Compound & Symmetry & Theory & Result \\
\hline
CsPbPdF$_6$ & Imma, orthorhombic & r2SCAN & volume of the unit cell (36 atoms) 675.0 Å³ \\
half-Heusler ErPdBi & - & HSEsol & cell volume (12 atoms) 282.1 Å³ \\